| Compound | Symmetry | Method | Elastic constant (C11) [GPa] | Elastic constant (C12) [GPa] | Elastic constant (C13) [GPa] | Elastic constant (C33) [GPa] | Elastic constant (C44) [GPa] | Elastic constant (C14) [GPa] |
|---|---|---|---|---|---|---|---|---|
| Pd5Fe | R32, rhombohedral | r2SCAN | 263 | 162 | 131 | 294 | 44.3 | -3.2 |